DFT results

CdTl in P4/nmm | r2SCAN+rVV10 | cell volume 101.7 Å³ | number of formula units Z 2